Calculated properties

Fe1 Ni2 O6 Sb1 [R3, rhombohedral] by r²SCAN+U → rms thermal displacement of Ni atoms parallel to c at 298 K 0.066 angstrom, rms displacement of Ni perpendicular to c at 298 K 0.062 angstrom, rms thermal displacement of Fe atoms parallel to c at 298 K 0.064 angstrom, rms displacement of Fe perpendicular to c at 298 K 0.062 angstrom, rms thermal displacement of Sb atoms parallel to c at 298 K 0.053 angstrom, rms displacement of Sb perpendicular to c at 298 K 0.051 angstrom
Au2 F8 Ni1 [P2$_{1}$/c, monoclinic] by r²SCAN+U → root-mean-square displacement of fluorine atoms along a at 298 K 0.122 angstrom, √⟨u_b²⟩ of F at 298 K 0.153 angstrom, rms thermal displacement of F atoms parallel to c at 298 K 0.120 angstrom
Hf1 O6 Sr1 W1 [P$\bar{3}$1c, trigonal] by r2SCAN → rms thermal displacement of O atoms parallel to c at 298 K 0.097 angstrom, rms displacement of O perpendicular to c at 298 K 0.096 angstrom
V2GeC [P63/mmc] by r2SCAN → rms thermal displacement of V atoms parallel to c at 298 K 0.060 angstrom, rms displacement of V perpendicular to c at 298 K 0.057 angstrom, rms thermal displacement of Ge atoms parallel to c at 298 K 0.056 angstrom, rms displacement of Ge perpendicular to c at 298 K 0.076 angstrom, rms thermal displacement of C atoms parallel to c at 298 K 0.067 angstrom, rms displacement of C perpendicular to c at 298 K 0.061 angstrom
K3PO4 [Pnma] by r2SCAN → root-mean-square displacement of oxygen atoms along a at 298 K 0.131 angstrom, √⟨u_b²⟩ of O at 298 K 0.135 angstrom, rms thermal displacement of O atoms parallel to c at 298 K 0.142 angstrom
Ba5O(PO4)3 [P63/m] by r2SCAN → rms thermal displacement of Ba atoms parallel to c at 298 K 0.093 angstrom, rms displacement of Ba perpendicular to c at 298 K 0.101 angstrom, rms thermal displacement of P atoms parallel to c at 298 K 0.081 angstrom, rms displacement of P perpendicular to c at 298 K 0.084 angstrom, rms thermal displacement of O atoms parallel to c at 298 K 0.165 angstrom, rms displacement of O perpendicular to c at 298 K 0.125 angstrom
johannsenite (CaMnSi$_{2}$O$_{6}$) by r²SCAN+U → root-mean-square displacement of calcium atoms along a at 298 K 0.109 angstrom, √⟨u_b²⟩ of Ca at 298 K 0.081 angstrom, rms thermal displacement of Ca atoms parallel to c at 298 K 0.090 angstrom, root-mean-square displacement of manganese atoms along a at 298 K 0.080 angstrom, √⟨u_b²⟩ of Mn at 298 K 0.077 angstrom, rms thermal displacement of Mn atoms parallel to c at 298 K 0.075 angstrom
Au2 O4 Pd1 [P4/ncc, tetragonal] by r2SCAN → rms thermal displacement of Pd atoms parallel to c at 298 K 0.061 angstrom, rms displacement of Pd perpendicular to c at 298 K 0.064 angstrom, rms thermal displacement of Au atoms parallel to c at 298 K 0.062 angstrom, rms displacement of Au perpendicular to c at 298 K 0.066 angstrom, rms thermal displacement of O atoms parallel to c at 298 K 0.087 angstrom, rms displacement of O perpendicular to c at 298 K 0.088 angstrom
Cs1 Mn1 Se3 Sm1 [Cmcm, orthorhombic] by r²SCAN+rVV10 → root-mean-square displacement of manganese atoms along a at 298 K 0.108 angstrom, √⟨u_b²⟩ of Mn at 298 K 0.134 angstrom, rms thermal displacement of Mn atoms parallel to c at 298 K 0.102 angstrom, root-mean-square displacement of selenium atoms along a at 298 K 0.107 angstrom, √⟨u_b²⟩ of Se at 298 K 0.120 angstrom, rms thermal displacement of Se atoms parallel to c at 298 K 0.107 angstrom
NiSbAsO6 [P-31c] by r²SCAN+U → rms thermal displacement of O atoms parallel to c at 298 K 0.072 angstrom, rms displacement of O perpendicular to c at 298 K 0.067 angstrom
Ag2 S6 Sc2 Ti1 [P$\bar{3}$1m, trigonal] by r2SCAN → rms thermal displacement of S atoms parallel to c at 298 K 0.097 angstrom, rms displacement of S perpendicular to c at 298 K 0.090 angstrom
Au1 Bi2 Gd1 O6 [P2/m, monoclinic] by r2SCAN → root-mean-square displacement of gold atoms along a at 298 K 0.080 angstrom, √⟨u_b²⟩ of Au at 298 K 0.067 angstrom, rms thermal displacement of Au atoms parallel to c at 298 K 0.069 angstrom, root-mean-square displacement of oxygen atoms along a at 298 K 0.099 angstrom, √⟨u_b²⟩ of O at 298 K 0.083 angstrom, rms thermal displacement of O atoms parallel to c at 298 K 0.089 angstrom
Ga1 Sb3 Sn1 Zn1 [Imm2, orthorhombic] by r²SCAN+rVV10 → root-mean-square displacement of tin atoms along a at 298 K 0.111 angstrom, √⟨u_b²⟩ of Sn at 298 K 0.109 angstrom, rms thermal displacement of Sn atoms parallel to c at 298 K 0.112 angstrom, root-mean-square displacement of antimony atoms along a at 298 K 0.109 angstrom, √⟨u_b²⟩ of Sb at 298 K 0.107 angstrom, rms thermal displacement of Sb atoms parallel to c at 298 K 0.108 angstrom
Al5 Co4 Mn1 [P4/mmm, tetragonal] by r2SCAN → rms thermal displacement of Mn atoms parallel to c at 298 K 0.058 angstrom, rms displacement of Mn perpendicular to c at 298 K 0.066 angstrom, rms thermal displacement of Co atoms parallel to c at 298 K 0.060 angstrom, rms displacement of Co perpendicular to c at 298 K 0.059 angstrom, rms thermal displacement of Al atoms parallel to c at 298 K 0.063 angstrom, rms displacement of Al perpendicular to c at 298 K 0.063 angstrom
epsilon-tantalum nitride [P$\bar{6}$2m, hexagonal] by r2SCAN → rms thermal displacement of Ta atoms parallel to c at 298 K 0.040 angstrom, rms displacement of Ta perpendicular to c at 298 K 0.043 angstrom, rms thermal displacement of N atoms parallel to c at 298 K 0.054 angstrom, rms displacement of N perpendicular to c at 298 K 0.054 angstrom
F4 Mg1 Mn1 [P2$_{1}$/c, monoclinic] by r²SCAN+U → root-mean-square displacement of fluorine atoms along a at 298 K 0.106 angstrom, √⟨u_b²⟩ of F at 298 K 0.111 angstrom, rms thermal displacement of F atoms parallel to c at 298 K 0.106 angstrom
Al1 Gd3 S7 Zn1 [P6$_{3}$, hexagonal] by r2SCAN → rms thermal displacement of S atoms parallel to c at 298 K 0.097 angstrom, rms displacement of S perpendicular to c at 298 K 0.093 angstrom
CaAl4Te7 [Pmn21] by r²SCAN+rVV10 → root-mean-square displacement of calcium atoms along a at 298 K 0.169 angstrom, √⟨u_b²⟩ of Ca at 298 K 0.147 angstrom, rms thermal displacement of Ca atoms parallel to c at 298 K 0.154 angstrom, root-mean-square displacement of aluminum atoms along a at 298 K 0.118 angstrom, √⟨u_b²⟩ of Al at 298 K 0.124 angstrom, rms thermal displacement of Al atoms parallel to c at 298 K 0.124 angstrom
BaY2PdO5 [P4/mbm] by r2SCAN → rms thermal displacement of Ba atoms parallel to c at 298 K 0.090 angstrom, rms displacement of Ba perpendicular to c at 298 K 0.079 angstrom, rms thermal displacement of Y atoms parallel to c at 298 K 0.067 angstrom, rms displacement of Y perpendicular to c at 298 K 0.066 angstrom, rms thermal displacement of Pd atoms parallel to c at 298 K 0.051 angstrom, rms displacement of Pd perpendicular to c at 298 K 0.062 angstrom
Cr1 F2 Mg1 O8 P2 V1 [P$\bar{1}$, triclinic] by r²SCAN+U → root-mean-square displacement of oxygen atoms along a at 298 K 0.086 angstrom, √⟨u_b²⟩ of O at 298 K 0.084 angstrom, rms thermal displacement of O atoms parallel to c at 298 K 0.099 angstrom, root-mean-square displacement of fluorine atoms along a at 298 K 0.097 angstrom, √⟨u_b²⟩ of F at 298 K 0.085 angstrom, rms thermal displacement of F atoms parallel to c at 298 K 0.087 angstrom
chalcopyrite silver gallium selenide [I$\bar{4}$2d, tetragonal] by r²SCAN+rVV10 → rms thermal displacement of Ag atoms parallel to c at 298 K 0.192 angstrom, rms displacement of Ag perpendicular to c at 298 K 0.191 angstrom, rms thermal displacement of Ga atoms parallel to c at 298 K 0.122 angstrom, rms displacement of Ga perpendicular to c at 298 K 0.119 angstrom, rms thermal displacement of Se atoms parallel to c at 298 K 0.147 angstrom, rms displacement of Se perpendicular to c at 298 K 0.124 angstrom
Cl1 O3 Se1 Sm1 [Pnma, orthorhombic] by r2SCAN → root-mean-square displacement of samarium atoms along a at 298 K 0.110 angstrom, √⟨u_b²⟩ of Sm at 298 K 0.085 angstrom, rms thermal displacement of Sm atoms parallel to c at 298 K 0.090 angstrom, root-mean-square displacement of selenium atoms along a at 298 K 0.106 angstrom, √⟨u_b²⟩ of Se at 298 K 0.103 angstrom, rms thermal displacement of Se atoms parallel to c at 298 K 0.107 angstrom
Tl3BO3 [P63/m] by r2SCAN → rms thermal displacement of Tl atoms parallel to c at 298 K 0.152 angstrom, rms displacement of Tl perpendicular to c at 298 K 0.152 angstrom, rms thermal displacement of B atoms parallel to c at 298 K 0.120 angstrom, rms displacement of B perpendicular to c at 298 K 0.124 angstrom, rms thermal displacement of O atoms parallel to c at 298 K 0.170 angstrom, rms displacement of O perpendicular to c at 298 K 0.148 angstrom
Nd1 Pd2 Si2 [I4/mmm, tetragonal] by r2SCAN → rms thermal displacement of Nd atoms parallel to c at 298 K 0.074 angstrom, rms displacement of Nd perpendicular to c at 298 K 0.072 angstrom, rms thermal displacement of Pd atoms parallel to c at 298 K 0.079 angstrom, rms displacement of Pd perpendicular to c at 298 K 0.083 angstrom, rms thermal displacement of Si atoms parallel to c at 298 K 0.077 angstrom, rms displacement of Si perpendicular to c at 298 K 0.078 angstrom